DFT results

DFT-r2SCAN predicts that TaMoB [Cmcm] has a unit-cell volume of 153.2 Å³ and a number of atoms in the cell of 12. r2SCAN+D3(BJ)-ATM gives BaSrZrTaO6 [F-43m] a unit-cell volume of 556.3 Å³ and a number of formula units Z of 4. DFT-PBEsol gives Ge2SnSe2Te [Imm2] a unit-cell volume (Z = 2) of 298.2 Å³. DFT-PBEsol predicts that ScAlN2 [C2/m] has a unit-cell volume of 157.6 Å³ and a number of formula units Z of 4.